Calculated properties

Calculations on ZrNb₂C₂ (space group #71) with DFT-r2SCAN yield a plasma frequency of 4.06 eV, a rms Fermi velocity of 5.56 ×10⁵ m/s, a resistivity times mean free path of 17.4 ×10⁻¹⁶ Ω m², a lowest plasma frequency of 2.50 eV, a highest plasma frequency of 4.85 eV and a resistivity times mean free path along best axis of 13.6 ×10⁻¹⁶ Ω m².
With DFT-r2SCAN, we obtain for SrIrGa (space group #12) a plasma frequency of 3.71 eV, a rms Fermi velocity of 4.13 ×10⁵ m/s, a resistivity times mean free path of 16.6 ×10⁻¹⁶ Ω m², a lowest plasma frequency of 2.27 eV, a highest plasma frequency of 4.28 eV and a resistivity times mean free path along best axis of 12.8 ×10⁻¹⁶ Ω m².
Calculations on ScPdPt (space group #194) with DFT-r2SCAN yield a plasma frequency of 4.73 eV, a rms Fermi velocity of 6.35 ×10⁵ m/s, a resistivity times mean free path of 14.3 ×10⁻¹⁶ Ω m², a lowest plasma frequency of 4.67 eV, a highest plasma frequency of 4.83 eV and a resistivity times mean free path along best axis of 14.3 ×10⁻¹⁶ Ω m².
With r2SCAN+U+rVV10, we obtain for Tl3Mn2Br8 (space group C2/m) a plasma frequency of 1.19 eV, a rms Fermi velocity of 2.36 ×10⁵ m/s, a resistivity times mean free path of 89.2 ×10⁻¹⁶ Ω m², a lowest plasma frequency of 0.52 eV, a highest plasma frequency of 1.82 eV and a resistivity times mean free path along best axis of 42.6 ×10⁻¹⁶ Ω m².